Simulation summary

crystal & symmetry & functional & remark & result \\
\hline
K$_{2}$HSeI & P2$_{1}$/m, #11 & PET-OMAD-S+D3(BJ) (machine-learned potential) & - & cell volume V 289.9 Å³; number of atoms in the cell 10; volume per atom 28.99 Å³ \\
Ta$_{2}$Fe$_{2}$TeSe$_{5}$ & Pm, #6 & r2SCAN+D3(BJ) & not the ground state & cell volume V 229.9 Å³; number of formula units Z 1 \\
ZrNbN$_{2}$ & P$\bar{6}$m2, #187 & DFT (r2SCAN) & - & cell volume V 46.13 Å³; number of formula units Z 1 \\
AlLaSi$_{2}$ & P$\bar{3}$m1, #164 & DFT (r2SCAN) & - & cell volume V (Z = 2) 174.0 Å³; volume per atom 21.75 Å³ \\
Zn$_{3}$La$_{2}$Ge & Fmmm, #69 & DFT (r2SCAN) & - & cell volume V (Z = 8) 1106 Å³ \\
PdNi7Si8 & Cm & DFT (r2SCAN) & - & cell volume V (Z = 2) 393.1 Å³ \\
PdPtMg$_{2}$ & I4/mmm, #139 & SCAN+rVV10 & - & cell volume V 119.8 Å³; number of formula units Z 2 \\
YCsTe$_{4}$ & P4/mcc, #124 & r2SCAN+rVV10 & - & cell volume V 427.3 Å³; number of formula units Z 2 \\
MgAg3Ga7 & P3m1 & DFT (r2SCAN) & - & cell volume V (Z = 1) 199.2 Å³; volume per atom 18.11 Å³ \\
TaCuF$_{8}$ & C2/m, #12 & r2SCAN+rVV10 & - & cell volume V (Z = 2) 242.4 Å³; volume per atom 12.12 Å³ \\
CuTa$_{5}$ & C2/m, #12 & HSE12s & - & cell volume V (12 atoms) 206.9 Å³ \\
PdRh$_{2}$Ti & P4/mmm, #123 & DFT (r2SCAN) & - & cell volume V (Z = 1) 56.70 Å³; volume per atom 14.17 Å³ \\
Eu2YbAs2 & R-3 & DFT (r2SCAN) & - & cell volume V (hexagonal axes) 1259 Å³; number of formula units Z 9; volume per atom 27.97 Å³ \\
CsKSr2STe2 & Cm & DFT (r2SCAN) & - & cell volume V (14 atoms) 567.2 Å³ \\
Re$_{2}$VAl & F$\bar{4}$3m, #216 & DFT-PBEsol & - & cell volume V (Z = 4) 224.2 Å³ \\
SnNi$_{3}$La$_{2}$ & P$\bar{6}$m2, #187 & DFT-PBEsol & - & cell volume V (6 atoms) 125.8 Å³; volume per atom 20.96 Å³ \\